formula; symmetry; method; remark; total spin moment [μB/formula unit]
Al₂Be₃Fe; No. 194; DFT (r2SCAN); -; 0.00
MnAs₂O₄; No. 5; r2SCAN+U; -; 0.00
AlFe₂Ti; No. 123; r2SCAN-L; other calculations of this phase find no net moment; 0.51
barium imide; No. 107; DFT (r2SCAN); -; 0.00
BaEuN2; C2/m; r2SCAN+rVV10; -; 6.3
Co₃ThB₂; No. 191; DFT (r2SCAN); -; 0.00
CuOs₅Ta₂B₂; No. 127; DFT-PBE; -; 0.00
Fe3CoPt4Ag4; Pmm2; DFT (r2SCAN); another spin order may be lower; 13.39
sulvanite-type copper niobium sulfide; -; hybrid DFT (HSE06); -; 0.00
Mg3B4; Immm; DFT (r2SCAN); -; 0.00
Cd2ZnI6; P-31m; DFT (r2SCAN); -; 0.00
Bi2Mn13Al4Si2O28; C2/m; r2SCAN+U; the magnetic order is undecided; 5.00
PtAg₂O₃; No. 8; r2SCANh; -; 0.00
TlFeHf2F11; C2/m; PBE+U; another spin order may be lower; 4.00
rock-salt zirconium nitride; -; DFT (r2SCAN); -; 0.00
Nb₃Ti₃Fe₂Ba₇KO₂₄; No. 160; r2SCAN+U; -; 0.00